Computed values

r2SCAN with HSE06 band edges predicts that crystalline WZrN2 on amorphous HfO2 (remark: a learned potential made the glass; doubtful) has a hole barrier of 3.458 eV.
r2SCAN with HSE06 band edges predicts that Ta3Pb/HfO2 (remark: a learned potential made the glass; doubtful) has a hole barrier of 3.69 eV.
r2SCAN with HSE06 band edges predicts that BiTi/ZrO2 (remark: a learned potential made the glass; doubtful) has a hole barrier of 3.997 eV.
r2SCAN with HSE06 band edges gives crystalline Nb on amorphous ZrO2 with 4.5 O/nm² between them (remark: a learned potential made the glass; doubtful) a hole barrier of 3.956 eV.
r2SCAN with HSE06 band edges gives crystalline IrZn/Al2O3, with 4.5 interfacial O atoms per nm² (remark: a learned potential made the glass; doubtful) a hole barrier of 2.931 eV.
r2SCAN with hybrid band edges predicts that the GaN–Ga0.9Si0.1O1.55 interface (remark: a learned potential made the glass) has a hole barrier of 1.359 eV.
r2SCAN with HSE06 band edges predicts that crystalline MoZrC2/HfSiO4, with 2 interfacial O atoms per nm² (remark: a learned potential made the glass; doubtful) has a hole barrier of 4.673 eV.
r2SCAN with hybrid band edges predicts that the 4H-SiC–Ta0.7Mg0.3O2.05 interface (remark: a learned potential made the glass) has a hole barrier of 2.43 eV.
r2SCAN with HSE06 band edges predicts that crystalline AgIr/ZrO2, with 7 interfacial O atoms per nm² (remark: a learned potential made the glass; doubtful) has a hole barrier of 1.922 eV.
r2SCAN with HSE06 band edges predicts that crystalline MoNbN2/ZrO2 (remark: a learned potential made the glass; doubtful) has a hole barrier of 4.315 eV.
r2SCAN with HSE06 band edges gives LaTi on amorphous ZrO2 (remark: a learned potential made the glass; doubtful) a hole barrier of 4.32 eV.